Computed values

When ScCu₃In₂O₆ (No. 164) is calculated with PET-MAD-S 1.6 (machine-learned potential), the bulk modulus is 139 GPa.
When Hf₂GaN (No. 194) (uniaxial [1-100] strain of +1.5%, laterally clamped) is calculated with PET-OMat-S (machine-learned potential), the lowest optical phonon at the zone centre (negative if imaginary) is 53.73 cm⁻¹.
When Ti₂CoIrAs₂ (No. 6) is calculated with r²SCAN, the electron density of states mass is 2.8 m_e, the effective density of conduction states at 300 K is 1.2e+20 per cm³, the distance to the next conduction band is 0.09 eV, the hole mass is 1.3 m_e, the hole density of states mass is 1.9 m_e and the effective density of valence states at 300 K is 6.8e+19 per cm³.
When FePdPt₂ (No. 123) is calculated with r²SCAN, the mean Bader charge (Fe) is 0.87 e, the mean Bader charge (Pd) is 0.07 e and the mean Bader charge (Pt) is -0.47 e.
We ran r²SCAN on La₂SnSi₂ (No. 65) and found that its states at the Fermi level per eV per atom of its element (La 5d) is 0.59, its states at the Fermi level per eV per atom of its element (La 4f) is 0.12, its states at the Fermi level per eV per atom of its element (Sn 5s) is 0.063, its states at the Fermi level per eV per atom of its element (Sn 5p) is 0.66 and its states at the Fermi level per eV per atom of its element (Si 3p) is 0.20.
When p-type carriers in LiH₃As₂O₇ (No. 12) is calculated with r2SCAN with spin–orbit coupling (remark: The holes are so heavy that they may hop rather than move in bands, which the calculation assumes), the highest power factor over relaxation time (300 K) is 4.0 ×10¹⁰ W/(m K² s), the highest power factor over relaxation time (600 K) is 6.0 ×10¹⁰ W/(m K² s) and the highest power factor over relaxation time (900 K) is 7.0 ×10¹⁰ W/(m K² s).
When CoRhAs (No. 216) is calculated with r²SCAN, the mean Bader basin volume (Co) is 11.7 Å³, the mean Bader basin volume (Rh) is 17.0 Å³ and the mean Bader basin volume (As) is 14.4 Å³.
When Ca₂IrPtN (No. 123) is calculated with r²SCAN, the plasma frequency is 4.41 eV, the rms Fermi velocity is 7.11 ×10⁵ m/s, the resistivity times mean free path is 19.2 ×10⁻¹⁶ Ω m², the lowest plasma frequency is 2.15 eV, the highest plasma frequency is 7.02 eV and the resistivity times mean free path along best axis is 8.12 ×10⁻¹⁶ Ω m².
When Sr4Ca3Au2 (C2/m) is calculated with r²SCAN, the bulk modulus is 20 GPa.
When Hf₃CuC (No. 63) is calculated with r²SCAN, the width of hyperbolic range is 0.00 eV and the mean interband ε2 from 800 to 2500 nm is 35.
When V₂MoO₈ (No. 35) ((001) in-plane biaxial strain of +1%) is calculated with GGA-PBEsol, the lowest optical phonon at the zone centre (negative if imaginary) is -147.0 cm⁻¹.
When Cd3(SH)S2Cl (Pm) is calculated with r2SCAN+rVV10, the net magnetic moment is 0.00 μB per atom.